LiCoPO4 (C2/c, monoclinic); r²SCAN+U; average on-site harmonic force constant for lithium 60 N/m; average on-site harmonic force constant for cobalt 172 N/m; average on-site harmonic force constant for phosphorus 1001 N/m; average on-site harmonic force constant for oxygen 334 N/m
Ca3Ti2O7 (Cmc21); r2SCAN; average on-site harmonic force constant for calcium 126 N/m; average on-site harmonic force constant for titanium 336 N/m; average on-site harmonic force constant for oxygen 181 N/m
Gd2SnS5 (Pbam, orthorhombic); r2SCAN; average on-site harmonic force constant for gadolinium 116 N/m; average on-site harmonic force constant for tin 164 N/m; average on-site harmonic force constant for sulfur 113 N/m
Gd3Ga5O12 (Ia-3d, cubic); r2SCAN; average on-site harmonic force constant for gadolinium 219 N/m; average on-site harmonic force constant for gallium 324 N/m; average on-site harmonic force constant for oxygen 216 N/m
CaV(BO3)2 (P-1); r²SCAN+U; average on-site harmonic force constant for calcium 114 N/m; average on-site harmonic force constant for vanadium 386 N/m; average on-site harmonic force constant for boron 591 N/m; average on-site harmonic force constant for oxygen 324 N/m
CuMnCr4Se8 (F-43m, cubic); r2SCAN; average on-site harmonic force constant for copper 69 N/m; average on-site harmonic force constant for manganese 120 N/m; average on-site harmonic force constant for chromium 150 N/m; average on-site harmonic force constant for selenium 127 N/m
Cs3Sc2Cl9 (R-3c, rhombohedral); r²SCAN+rVV10; average on-site harmonic force constant for cesium 26 N/m; average on-site harmonic force constant for scandium 182 N/m; average on-site harmonic force constant for chlorine 66 N/m
6H-perovskite Ba3LuRu2O9; r2SCAN; average on-site harmonic force constant for barium 81 N/m; average on-site harmonic force constant for lutetium 257 N/m; average on-site harmonic force constant for ruthenium 556 N/m; average on-site harmonic force constant for oxygen 171 N/m
CaMg2(PO4)2 (P-3); r2SCAN; average on-site harmonic force constant for calcium 115 N/m; average on-site harmonic force constant for magnesium 214 N/m; average on-site harmonic force constant for phosphorus 1051 N/m; average on-site harmonic force constant for oxygen 352 N/m
Zr2Co (I4/mcm, tetragonal); r2SCAN; average on-site harmonic force constant for zirconium 111 N/m; average on-site harmonic force constant for cobalt 92 N/m
Ba2LaRuO6 (R-3, rhombohedral); r2SCAN; average on-site harmonic force constant for barium 77 N/m; average on-site harmonic force constant for lanthanum 221 N/m; average on-site harmonic force constant for ruthenium 526 N/m; average on-site harmonic force constant for oxygen 147 N/m
Nb2Ru3Ge2 (R3m, rhombohedral); r2SCAN; average on-site harmonic force constant for niobium 221 N/m; average on-site harmonic force constant for ruthenium 230 N/m; average on-site harmonic force constant for germanium 148 N/m
infinite-layer SrFeO2; r²SCAN+U; average on-site harmonic force constant for strontium 118 N/m; average on-site harmonic force constant for iron 186 N/m; average on-site harmonic force constant for oxygen 136 N/m
Fe2MnAl (I4mm, tetragonal); r2SCAN; average on-site harmonic force constant for iron 119 N/m; average on-site harmonic force constant for manganese 148 N/m; average on-site harmonic force constant for aluminum 147 N/m
Mg3InGaO6 (R3m, rhombohedral); r2SCAN; average on-site harmonic force constant for magnesium 207 N/m; average on-site harmonic force constant for indium 260 N/m; average on-site harmonic force constant for gallium 336 N/m; average on-site harmonic force constant for oxygen 212 N/m
Li3GaSiO5 (Pna21, orthorhombic); r2SCAN; average on-site harmonic force constant for lithium 77 N/m; average on-site harmonic force constant for gallium 394 N/m; average on-site harmonic force constant for silicon 737 N/m; average on-site harmonic force constant for oxygen 288 N/m